Simulation summary

Q: What does HSE06 give for interstitial gold (Auᵢ) diffusion in α-quartz SiO₂ (charge state +1) (remark: this method missed its lab check)?
A: The migration energy barrier in the [0 0 1] direction is 0.29 eV.

Q: What does HSE06 give for interstitial nickel (Niᵢ) diffusion in bulk 2H-MoS₂ [P6₃/mmc, no. 194] (charge state 0)?
A: The migration energy in the (0 0 1) plane is 1.18 eV.

Q: What does RPA+ on HSE06's orbitals give for interstitial aluminum (Alᵢ) diffusion in zinc-blende GaAs (charge state +1)?
A: The barrier to long-range migration in 3D is 1.43 eV.

Task: estimate the r²SCAN result for interstitial lanthanum (Laᵢ) diffusion in diamond-cubic C (charge state +3) (remark: In r2SCAN, with 2 unpaired electrons, a form that isn't compact lies up to 1.6 eV below the one that the barrier counts from).
Answer: barrier to long-range migration in 3D 3.01 eV